Calculated properties

Co10Ag3Pd (Pm)
functional: DFT-PBE
conventional cell volume: 179.9 Å³
number of formula units Z: 1
volume per atom: 12.85 Å³